Computed values

Calculations on TlScS2 in P63/mmc with DFT-PBEsol yield a cell volume V (Z = 2) of 177.4 Å³ and a volume per atom of 22.17 Å³.
With N12, we obtain for Ta3Ru3GeSi2 in P-62m a cell volume V of 132.6 Å³, a number of formula units Z of 1 and a volume per atom of 14.74 Å³.
Calculations on Zn2SSe in P3m1 with PET-MAD-S 1.6 (machine-learned potential) yield a cell volume V of 253.6 Å³ and a number of formula units Z of 3.
With HSE06+D3, we obtain for CH8AsN3O4 in P21/c a cell volume V of 629.2 Å³ and a number of formula units Z of 4.
With PBE+D3(BJ), we obtain for hexagonal mercuric oxide a cell volume V of 103.6 Å³ and a number of atoms in the cell of 6.
Calculations on In3P2As in Imm2 with PET-OMAD-S (machine-learned potential) yield a cell volume V of 315.6 Å³, a number of formula units Z of 2 and a volume per atom of 26.30 Å³.
Calculations on the titanium hafnium germanide TiHfGe in P4/nmm with r2SCAN+rVV10 yield a cell volume V (6 atoms) of 108.9 Å³ and a volume per atom of 18.15 Å³.
With Stillinger-Weber (force field), we obtain for Zn4TeSSe2 in Pm a cell volume V (8 atoms) of 188.6 Å³ and a volume per atom of 23.58 Å³.
Calculations on the Mn-Sn compound Mn3Sn in P63/mmc with vdW-DF3-opt2 yield a cell volume V (8 atoms) of 110.8 Å³ and a volume per atom of 13.85 Å³.
With MACE-MPA-0 (machine-learned potential), we obtain for the chromium tantalum niobium nitride CrTaNb2N4 in R-3m a cell volume V (hexagonal axes) of 248.1 Å³ and a number of atoms in the cell of 24.
With DFT-r2SCAN, we obtain for Na3Ce2ThS6 in C2/m a cell volume V of 591.1 Å³ and a number of atoms in the cell of 24.
Calculations on Cs2SnBrCl3I2 in Fmm2 with SevenNet-0 (machine-learned potential) yield a cell volume V of 1466 Å³ and a number of atoms in the cell of 36.
With vdW-DF3-opt2, we obtain for LaBiOSeS in P4/nmm a cell volume V (Z = 2) of 238.1 Å³.
With DFT-HSE06, we obtain for the yttrium phosphide YP2 in P6/mmm a cell volume V of 55.39 Å³, a number of formula units Z of 1 and a volume per atom of 18.46 Å³.
With DFT-PBEsol, we obtain for the scandium aluminum nitride Sc2AlN3 in P-3m1 a cell volume V of 61.16 Å³ and a number of formula units Z of 1.
With MACE-MPA-0 (machine-learned potential), we obtain for Sr3AlNbO7 in I4mm a cell volume V of 330.7 Å³ and a number of formula units Z of 2.
With DFT-r2SCAN, we obtain for ScTi14Re5OsB18 in Amm2 a cell volume V of 829.9 Å³ and a number of atoms in the cell of 78.
Calculations on LaYCo4 in R3m with DFT-r2SCAN yield a cell volume V (hexagonal axes, Z = 3) of 291.2 Å³.
Calculations on YCuSTe in R-3m with rev-vdW-DF2 yield a cell volume V (hexagonal axes, 24 atoms) of 581.9 Å³.
With DFT-PBE, we obtain for Pb6SSe2Te3 in C2 a cell volume V of 778.5 Å³ and a number of atoms in the cell of 24.
With r2SCAN+U, we obtain for Li11Mn5SbO18 in Cc a cell volume V of 1219 Å³ and a number of formula units Z of 4.
With PBEsol+U, we obtain for HfTiO4 (hafnium titanate) in I-4m2 a cell volume V of 153.9 Å³ and a number of atoms in the cell of 12.
With r2SCAN+U, we obtain for Li4MnNb2WO12 in P1 a cell volume V of 201.2 Å³, a number of atoms in the cell of 20 and a volume per atom of 10.06 Å³.
Calculations on the Ba-Pd-Pt-Al compound BaPdPtAl5 in Imm2 with DFT-r2SCAN yield a cell volume V of 318.6 Å³ and a number of formula units Z of 2.
Calculations on Sr3Nb2O8 in R-3m with DFT-r2SCAN yield a cell volume V (hexagonal axes, Z = 3) of 611.5 Å³.
Calculations on the indium gallium phosphide InGaP2 in P3m1 with DFT (LDA) yield a cell volume V (8 atoms) of 178.1 Å³.
With SevenNet-0 (machine-learned potential), we obtain for the copper zinc zirconium selenide Cu2ZnZrSe4 in I-42m a cell volume V of 382.5 Å³ and a number of atoms in the cell of 16.
With r2SCAN+rVV10, we obtain for LaNiGe2Si in I4mm a cell volume V of 179.6 Å³ and a number of formula units Z of 2.
With DFT-PBEsol, we obtain for Zn4ZrP2As2 in P4/mmm a cell volume V of 172.8 Å³, a number of atoms in the cell of 9 and a volume per atom of 19.20 Å³.
With DFT-r2SCAN, we obtain for the barium lanthanum yttrium oxide Ba3LaY3O9 in R3 a cell volume V (hexagonal axes) of 853.3 Å³ and a number of formula units Z of 3.
Calculations on Mg2SSe in R3m with SCAN yield a cell volume V (hexagonal axes) of 290.1 Å³ and a number of formula units Z of 3.
Calculations on the magnesium lanthanum palladium germanide MgLaPd2Ge in I-4m2 with DFT-r2SCAN yield a cell volume V (Z = 2) of 203.7 Å³.